{"formula": "monoclinic Li3BN2", "case": "Co_Li defect, 4e Wyckoff site, (x, y, z) = (0.24, 0.21, 0.31)", "xc": "r2SCAN with HSE06 band edges", "transition level ε(-1/-2) measured from the VBM [eV]": 4.05, "transition level ε(-1/-2) measured down from the CBM [eV]": 0.65}
{"formula": "K2Zr(BO3)2", "sg": "R-3m", "case": "v_O defect", "xc": "HSE06", "transition level ε(+2/+1) measured from the VBM [eV]": 2.90, "transition level ε(+2/+1) measured down from the CBM [eV]": 2.40, "transition level ε(+1/0) measured from the VBM [eV]": 3.03, "transition level ε(+1/0) measured down from the CBM [eV]": 2.27, "transition level ε(0/-1) measured from the VBM [eV]": 5.02, "transition level ε(0/-1) measured down from the CBM [eV]": 0.28}
{"formula": "Cu2CdSiSe3S", "sg": "Cm", "case": "F_S defect", "xc": "HSE06", "transition level ε(+1/0) measured from the VBM [eV]": 1.66, "transition level ε(+1/0) measured down from the CBM [eV]": 0.02}
{"formula": "In4Se3", "sg": "Pnnm", "case": "H_i defect", "xc": "HSE06", "transition level ε(+1/0) measured from the VBM [eV]": 0.60, "transition level ε(+1/0) measured down from the CBM [eV]": 0.00}
{"formula": "Cd4Te2SeS", "sg": "I-42m", "case": "Sm_Cd defect", "xc": "r2SCAN+rVV10 with HSE06 band edges", "remark": "4f levels left out", "transition level ε(+1/0) measured from the VBM [eV]": 1.36, "transition level ε(+1/0) measured down from the CBM [eV]": 0.01}
{"formula": "MgGa2SiAs4", "sg": "I-42m", "case": "v_Ga defect", "xc": "r2SCAN with HSE06 band edges", "remark": "further charges may be stable", "transition level ε(+3/+1) measured from the VBM [eV]": 0.05, "transition level ε(+3/+1) measured down from the CBM [eV]": 1.50, "transition level ε(+1/-2) measured from the VBM [eV]": 0.70, "transition level ε(+1/-2) measured down from the CBM [eV]": 0.85, "transition level ε(-2/-3) measured from the VBM [eV]": 1.11, "transition level ε(-2/-3) measured down from the CBM [eV]": 0.44}
{"formula": "MgO", "sg": "Fm-3m", "case": "interstitial H", "xc": "r2SCAN", "transition level ε(+1/-1) measured from the VBM [eV]": 4.03}
{"formula": "zinc-blende GeSi", "case": "B_Si defect", "xc": "HSE06", "transition level ε(0/-1) measured from the VBM [eV]": 0.03}
{"formula": "WO3", "sg": "P-42_1m", "case": "Cu_i defect", "xc": "r2SCAN with HSE06 band edges", "remark": "The perfect crystal gains by a distortion that a defect or a carrier set off in another calculation, so it is probably unstable at 0 K, and these numbers are for the undistorted form", "transition level ε(+2/+1) measured from the VBM [eV]": 2.00, "transition level ε(+1/0) measured down from the CBM [eV]": 0.01}
{"formula": "beta-TeO3", "case": "As_Te defect", "xc": "DD-RSH-CAM", "transition level ε(0/-1) measured from the VBM [eV]": 2.21, "transition level ε(0/-1) measured down from the CBM [eV]": 1.85}
{"formula": "α-NaFeO2-type SrHfN2", "case": "H_i defect", "xc": "r2SCAN with HSE06 band edges", "transition level ε(+1/0) measured from the VBM [eV]": 1.19, "transition level ε(+1/0) measured down from the CBM [eV]": 0.00}
{"formula": "α-Bi2Mo3O12", "case": "F_O defect, 4e Wyckoff site, (x, y, z) = (0.38, 0.21, 0.43)", "xc": "r2SCAN with HSE06 band edges", "remark": "further charges may be stable", "transition level ε(+1/0) measured from the VBM [eV]": 2.64, "transition level ε(+1/0) measured down from the CBM [eV]": 1.05}
{"formula": "defect chalcopyrite HgAl2Se4", "case": "N_Se defect", "xc": "r2SCAN with HSE06 band edges", "remark": "further charges may be stable", "transition level ε(0/-1) measured from the VBM [eV]": 0.90, "transition level ε(0/-1) measured down from the CBM [eV]": 1.51}
{"formula": "Ca2Ta2O7", "sg": "C2/m", "case": "F_O defect, 8j site at (0.23, 0.16, 0.21)", "xc": "HSE06", "transition level ε(+1/0) measured from the VBM [eV]": 5.00, "transition level ε(+1/0) measured down from the CBM [eV]": 1.24, "transition level ε(0/-1) measured from the VBM [eV]": 5.55, "transition level ε(0/-1) measured down from the CBM [eV]": 0.70}
{"formula": "4H-SiC", "sg": "P63mc", "case": "Sc on Si's site next to a vacancy of Si", "xc": "r2SCAN", "remark": "Sc_Si–v_Si(-3) can rearrange into a lower defect; Sc_Si–v_Si(-4) may not be converged; Sc_Si–v_Si can rearrange into a lower defect", "transition level ε(-3/-4) measured from the VBM [eV]": 2.63}
{"formula": "beta-Ga2O3", "case": "Fe_Ga-S_O associate", "xc": "PBE0", "remark": "Fe_Ga–S_O(+4) may not be converged", "transition level ε(+4/+2) measured from the VBM [eV]": 1.56}
{"formula": "wurtzite ZnO", "sg": "P63mc", "case": "In on Zn's site next to a vacancy of O", "xc": "HSE06", "transition level ε(+3/+1) measured from the VBM [eV]": 0.70, "transition level ε(+3/+1) measured down from the CBM [eV]": 1.83}
{"formula": "InGaZnO4", "sg": "P2/m", "case": "F_O-W_In associate, alloy with ordered site occupancy", "xc": "r2SCAN", "remark": "F_O–W_In(+4) may not be converged", "transition level ε(+4/+3) measured from the VBM [eV]": 0.90}
{"formula": "MgCd4S5", "sg": "R3m", "case": "interstitial H", "xc": "DD-RSH-CAM", "transition level ε(+1/-1) measured from the VBM [eV]": 2.49, "transition level ε(+1/-1) measured down from the CBM [eV]": 0.57}
{"formula": "TlLaGeSe4", "sg": "Pbca", "case": "Sb_Ge defect", "xc": "HSE06", "transition level ε(+1/-1) measured from the VBM [eV]": 1.19, "transition level ε(+1/-1) measured down from the CBM [eV]": 0.80}
{"formula": "AgCuAl2Te4", "sg": "I-4", "case": "v_Te defect", "xc": "DD-RSH-CAM", "transition level ε(+2/0) measured from the VBM [eV]": 0.46, "transition level ε(+2/0) measured down from the CBM [eV]": 2.08, "transition level ε(0/-1) measured from the VBM [eV]": 1.37, "transition level ε(0/-1) measured down from the CBM [eV]": 1.18, "transition level ε(-1/-2) measured from the VBM [eV]": 1.77, "transition level ε(-1/-2) measured down from the CBM [eV]": 0.77}
{"formula": "Hf3GeO8", "sg": "I-42m", "case": "N on O's site, site 8i at 0.21 0.21 0.41", "xc": "r2SCAN with HSE06 band edges", "transition level ε(+3/+2) measured from the VBM [eV]": 1.19, "transition level ε(+3/+2) measured down from the CBM [eV]": 5.19, "transition level ε(0/-1) measured from the VBM [eV]": 1.77, "transition level ε(0/-1) measured down from the CBM [eV]": 4.62}
{"formula": "a-Si-N-O (40 at.% N and 20 at.% O, balance Si)", "case": "Br_O defect, mean of the individual site values", "xc": "HSE06", "remark": "this method failed its lab check in oxides; a learned potential made the glass", "transition level ε(+1/0) measured from the VBM [eV]": 2.71, "transition level ε(+1/0) measured down from the CBM [eV]": 1.98, "transition level ε(0/-1) measured from the VBM [eV]": 2.33, "transition level ε(0/-1) measured down from the CBM [eV]": 2.35, "transition level ε(+1/-1) measured from the VBM [eV]": 2.52, "transition level ε(+1/-1) measured down from the CBM [eV]": 2.16}
{"formula": "ZnBr2", "sg": "I4_1/acd", "case": "H_i defect", "xc": "HSE06", "transition level ε(+1/-1) measured from the VBM [eV]": 2.65, "transition level ε(+1/-1) measured down from the CBM [eV]": 1.87}
{"formula": "HfSnS3", "sg": "Pnma", "case": "N_S defect, on the 4c site with fractional coordinates (0.01, 0.25, 0.89)", "xc": "HSE06", "transition level ε(0/-1) measured from the VBM [eV]": 0.02, "transition level ε(0/-1) measured down from the CBM [eV]": 1.65}
{"formula": "pseudowollastonite-type BaGeO3", "case": "O_i defect", "xc": "r2SCAN with HSE06 band edges", "transition level ε(+1/0) measured from the VBM [eV]": 1.29, "transition level ε(+1/0) measured down from the CBM [eV]": 4.13, "transition level ε(0/-2) measured from the VBM [eV]": 2.71, "transition level ε(0/-2) measured down from the CBM [eV]": 2.71}
{"formula": "Ca2ThSi8O20", "sg": "I422", "case": "Nb on Th's site", "xc": "DD-RSH-CAM", "transition level ε(+1/0) measured from the VBM [eV]": 3.85, "transition level ε(+1/0) measured down from the CBM [eV]": 5.51}
{"formula": "α-CuAlCl4", "case": "Cu_i defect", "xc": "r2SCAN with HSE06 band edges", "transition level ε(+1/-1) measured from the VBM [eV]": 2.77, "transition level ε(+1/-1) measured down from the CBM [eV]": 1.72}
{"formula": "BaAlNbO5", "sg": "C2/c", "case": "Si on Al's site", "xc": "r2SCAN with HSE06 band edges", "remark": "further charges may be stable", "transition level ε(+1/0) measured from the VBM [eV]": 3.86}
{"formula": "Bi6HfO8(PO4)2", "sg": "C2", "case": "Fe_Hf defect", "xc": "r2SCAN with HSE06 band edges", "remark": "further charges may be stable", "transition level ε(0/-1) measured from the VBM [eV]": 1.41, "transition level ε(0/-1) measured down from the CBM [eV]": 2.70, "transition level ε(-1/-2) measured from the VBM [eV]": 3.27}
{"formula": "Sr9Cu2Zn4O14", "sg": "C2/m", "case": "Zn vacancy, site 4i at 0.39 0 0.8", "xc": "r2SCAN with HSE06 band edges", "remark": "further charges may be stable", "transition level ε(-1/-2) measured from the VBM [eV]": 0.90, "transition level ε(-1/-2) measured down from the CBM [eV]": 2.73}
{"formula": "zircon-type ScVO4", "sg": "I41/amd", "case": "interstitial H", "xc": "DD-RSH-CAM", "remark": "further charges may be stable", "transition level ε(+1/0) measured from the VBM [eV]": 3.08}